{"compound": "Y2SiTe", "space_group": "I41/amd", "method": "r2SCAN+rVV10", "volume of the conventional unit cell [Å³]": 435.4, "number of formula units Z": 4}
{"compound": "triclinic PtHfTeSe₆", "space_group": "No. 1", "method": "r2SCAN+rVV10", "volume of the conventional unit cell (72 atoms) [Å³]": 1891}
{"compound": "tetragonal Cs₂PbSnCl₆ (cesium lead tin chloride)", "space_group": "No. 123", "method": "MACE-MPA-0 (machine-learned potential)", "volume of the conventional unit cell [Å³]": 369.0, "number of atoms in the cell": 10}
{"compound": "tetragonal FeCoPt₂ intermetallic", "space_group": "No. 139", "method": "r2SCAN", "volume of the conventional unit cell (8 atoms) [Å³]": 109.3}
{"compound": "Rb2HfMoN4", "space_group": "I-4", "method": "r2SCAN", "volume of the conventional unit cell (16 atoms) [Å³]": 314.1}
{"compound": "monoclinic BiWO₄F", "space_group": "No. 14", "method": "r2SCAN+rVV10", "volume of the conventional unit cell (Z = 4) [Å³]": 416.4, "volume per atom [Å³]": 14.87}
{"compound": "monoclinic NbMn₂P₁₂ (niobium manganese phosphide)", "space_group": "No. 15", "method": "r2SCAN", "volume of the conventional unit cell (Z = 4) [Å³]": 897.0}
{"compound": "monoclinic Fr₂Na₃Br₅ (francium sodium bromide)", "space_group": "No. 12", "method": "r2SCAN", "volume of the conventional unit cell [Å³]": 725.1, "number of atoms in the cell": 20, "volume per atom [Å³]": 36.25}